{"compound": "Li₂CdGeSe₂Te₂", "space_group": "Fmm2, No. 42", "method": "SG4", "remark": "doubtful: it includes the strain energy of another functional's geometry", "E_f [eV/atom]": -0.5}